First-principles data

Compound  Space group  Method  m*/m$_{band}$ (DMFT)  γ$_{DMFT}$ per f.u. [mJ/(mol K²)]  DMFT instantaneous local magnetic moment [Bohr magnetons]  Long-lived local magnetic moment (DMFT) [Bohr magnetons]  PM-state E$_{gap}$ (DMFT) [eV]
Li$_{4}$ZrNbTe$_{2}$O$_{12}$  P1  PBEsol+DMFT at 600 K, paramagnetic  1.02  6.7  1.387  0.01  0.0
Ba3SnRuO7  I4mm  PBEsol+DMFT at 600 K, paramagnetic  3.29  32.0  1.929  1.41  0.0